Computed values

Within r2SCAN with HSE06 band edges, the N_O defect in hafnium titanate in P1̄, No. 2 (on the 2i (0.22, 0.08, 0.88) site) (remark: further charges may be stable) is found to have a number of unpaired electrons in the +1 charge state of 0.00, a number of unpaired electrons in the 0 charge state of 1 and a number of unpaired electrons in the -1 charge state of 0.00. Zr5NbC2N4 in Amm2 was studied in optB86b-vdW, where its electronic DOS in a window of about ±0.4 eV centered on the Fermi energy equals 0.536 states/eV per atom. Within mBEEF, Zr₃SiGe₂ in C2/c, No. 15 (remark: doubtful: it includes the strain energy of another functional's geometry) is found to have a formation energy per atom of -0.9 eV atom⁻¹. Within r2SCAN meta-GGA, YPt7Ge2 in I4/mmm is found to have an Y 4d electron count per atom (filled states) of 2.2, a mean energy of the filled yttrium 4d states measured from the Fermi level of -3.40 eV, a Pt 5d electron count per atom (filled states) of 9.0, a mean energy of the filled platinum 5d states measured from the Fermi level of -3.37 eV, a Ge 4s electron count per atom (filled states) of 1.4 and a mean energy of the filled germanium 4s states measured from the Fermi level of -10.13 eV. Within mTASK, cesium cadmium tin selenide (Cs₂CdSn₃Se₈) in P2₁2₁2₁, No. 19 (r2SCAN+rVV10 optimized structure) is found to have a calculated band-gap energy of 2.3 eV. In the lab, Cs2CdSn3Se8 (P212121) shows a band gap of 2.16 eV (orthorhombic). lutetium cobalt gallium oxide (LuCoGaO₄) in Cm, No. 8 (pressurized to 6 GPa) was studied in r2SCAN meta-GGA, where its maximum distance from Co to its first-shell neighbors equals 2.294 Å and its relative change in volume ΔV/V_0 equals -3.167 %. BaPtAl₆ intermetallic in P4/mmm, No. 123 was studied in r2SCAN meta-GGA, where its shear modulus G equals 49.9 GPa, its elastic modulus equals 124 GPa, its Poisson's ratio (μ) equals 0.24, its theoretical density equals 4.95 g/cc, its modulus of hydrostatic compression equals 79.2 GPa and its universal anisotropy index A^U equals 0.10. La₃RuIn intermetallic in P6₃/mmc, No. 194 was studied in GGA-PBEsol, where its total magnetic moment per atom equals 0.0 μ_B/atom. rubidium copper selenide (RbCu₄Se₃) in P4/mmm, No. 123 was studied in r2SCAN meta-GGA, where its Rb-site V_zz equals -2.27 ×10²¹ V/m², its electric field gradient asymmetry η at the rubidium nucleus equals 0.00, its unsigned quadrupole coupling constant (QCC) of Rb equals 7.33 MHz, its highest-frequency Rb NQR line equals 3.66 MHz, its Cu-site V_zz equals -3.41 ×10²¹ V/m² and its electric field gradient asymmetry η at the copper nucleus equals 0.16. Within r2SCAN+rVV10, a Fm3̄m ZrO₂(111)/Fdd2 PtF₄(100) stack is found to have a work of separation of 1.45 J/m², a minimum interfacial distance of 1.99 Å and an interfacial dipole of -3.64 eV. cerium copper silicide (CeCu₂Si₂) in I4/mmm, No. 139 was studied in r2SCAN meta-GGA, where its cell length a equals 4.066 Å and its length of lattice vector c equals 9.924 Å. As measured, it has a = 4.1, c = 9.94 Å (ThCr2Si2 type). germanium-tellurium-selenium glass (26 at.% Ge, 36 at.% Te and 38 at.% Se) was studied in r2SCAN+rVV10 (remark: a learned potential made the glass; this method failed its lab check; its conductivities tend to be low), where its 100 K thermal conductivity by the Allen-Feldman (AF) method equals 0.117 W m⁻¹ K⁻¹, its 150 K thermal conductivity by the Allen-Feldman (AF) method equals 0.123 W m⁻¹ K⁻¹, its 200 K thermal conductivity by the Allen-Feldman (AF) method equals 0.125 W m⁻¹ K⁻¹, its 250 K thermal conductivity by the Allen-Feldman (AF) method equals 0.126 W m⁻¹ K⁻¹, its 400 K thermal conductivity by the Allen-Feldman (AF) method equals 0.127 W m⁻¹ K⁻¹ and its 500 K thermal conductivity by the Allen-Feldman (AF) method equals 0.128 W m⁻¹ K⁻¹. Cs3RbMg2Pb2 in Pm was studied in r2SCAN meta-GGA, where its electron effective mass along [010] equals 0.14 m_e, its effective mass of electrons along the crystallographic a axis equals 0.16 m_e and its effective electron mass along c* equals 0.19 m_e. Within GGA-PBEsol, Mo₃C₂H in P6₃/mmc, No. 194 is found to have a theoretical density of 8.97 g/cc, an energy above the lowest-energy combination of other phases of 22 meV/atom and a density of states at the Fermi energy of 0.43 per eV per atom. Within optB88-vdW, half-Heusler ZrRhBi (biaxial ε_∥ = +1%, (001) plane) is found to have a mean atomic volume of 23 Å³ per atom. Within r2SCAN meta-GGA, rubidium chromium sulfide (RbCr₃S₅) in C2/m, No. 12 (T = 600 K) is found to have a median velocity of phonons carrying heat along the best-conducting direction of 2.2 km s⁻¹ and a median heat-carrier lifetime in the most thermally conductive direction of 3.1 ps. Within r2SCAN meta-GGA, LaYRhGa intermetallic in Amm2, No. 38 is found to have an elastic stiffness constant C11 of 94.2 GPa, an elastic stiffness constant C12 of 58.1 GPa, an elastic stiffness constant C13 of 68.8 GPa, an elastic stiffness constant C22 of 85.5 GPa, an elastic stiffness constant C23 of 52.4 GPa and an elastic stiffness constant C33 of 130 GPa. LaMgGeI in R3̄m, No. 166 was studied in r2SCAN+D3(BJ), where its theoretical density equals 4.806 g/cc, its average nearest-neighbor distance equals 2.959 Å, its cell length a equals 4.472 Å, its length of lattice vector c equals 43.42 Å and its ⟨d⟩ from the Mg site to its 4 NNs equals 2.750 Å. Ca₂Zn₃ intermetallic in P3̄m1, No. 164 was studied in GGA-PBEsol (remark: without LO-TO splitting), where its top zone-centre optical mode equals 214 cm-1. Holes in barium strontium arsenide (BaSr₂As₂) in P3̄m1, No. 164 was studied in r2SCAN + SOC, where its thermoelectric power (TEP) at 300 K with doping of 1e+18 per cubic centimetre equals 735 μV K⁻¹, its thermoelectric power (TEP) at 300 K with doping of 1e+19 per cubic centimetre equals 536 μV K⁻¹, its thermoelectric power (TEP) at 300 K with doping of 1e+20 per cubic centimetre equals 339 μV K⁻¹ and its thermoelectric power (TEP) at 300 K with doping of 1e+21 per cubic centimetre equals 146 μV K⁻¹. Within r2SCAN meta-GGA, the (101̄1) surface of lutetia in R3̄c, No. 167 (film thickness 9.2 Å) is found to have a surface energy γ of 2.0 J/m². Within r2SCAN+rVV10, a self-trapped hole in Ag3TaS4 in P-43m (remark: no self-trapped carrier was found) is found to have a polaron self-trapping energy of 0.00 eV. Within GGA-PBEsol, lutetium aluminum gallium nitride (Lu₂Al₂GaN₅) in R3̄m, No. 166 is found to have a static dielectric constant ε_0 of 38. Within r2SCAN meta-GGA, calcium silver germanide (Ca₂Ag₃Ge₂) in C2/m, No. 12 is found to have an unsigned quadrupole coupling constant (QCC) of Ge of 42.3 MHz and a highest-frequency Ge NQR line of 6.50 MHz. Na₂Ga₂O₂SSe in Pm, No. 6 (biaxial ε_∥ = -1%, (001) plane) was studied in evGW0@r2SCAN, where its calculated band-gap energy equals 4.5 eV. Within r2SCAN shifted to the HSE06 gap + SOC, Na₂Pa₂O₅Cl₂ in I4/mmm, No. 139 is found to have an energy at which direct absorption first reaches 1 per micrometre of 4.78 eV, a calculated absorption onset energy minus bandgap of 0.74 eV, an energy at which direct absorption first reaches 10 per micrometre of 5.55 eV, an α at 589 nm (direct transitions only) of 0.00 per μm and an ideal PCE at 0.5 μm absorber thickness (direct transitions only) of 0.0 %. Within DFT-LDA, PtSCl₂ in P1̄, No. 2 (biaxial ε_∥ = -1.2%, (100) plane) is found to have a calculated minimum direct band gap of 1.734 eV. lithium samarium zirconium selenide (Li₃Sm₃ZrSe₈) in R3̄m, No. 166 was studied in HSE06 hybrid DFT (remark: 4f levels left out), where its calculated band-gap energy equals 1.8 eV. Within HSE12s, Nb₄CoIr₃ intermetallic in I4/mmm, No. 139 is found to have an electronic DOS in a window of about ±0.4 eV centered on the Fermi energy of 0.744 states/eV per atom, a maximum zone-centre phonon frequency ω_max of the modelled cell of 265.8 cm-1 and a ΔH_mix relative to NbIr (P4/mmm) and NbCo (P4/mmm) of 2.789 meV/atom. MgAm2VO6 in C2/m was studied in r2SCAN+U shifted to the HSE06 gap, where its long-wavelength index of refraction equals 2.41, its optical permittivity ε_opt equals 5.82, its 589 nm refractive index equals 2.74, its long-wavelength birefringence equals 0.214, its birefringence (λ = 589 nm) equals 0.384 and its energy at which direct absorption first reaches 1 per micrometre equals 2.48 eV. Within GGA-PBEsol, CdZn₇ intermetallic in Fm3̄m, No. 225 is found to have a formation energy per atom of 0.1 eV atom⁻¹. Within PBE0, EuRu4Sb12 in Im-3 is found to have a Eu spin moment of 6.97 μB.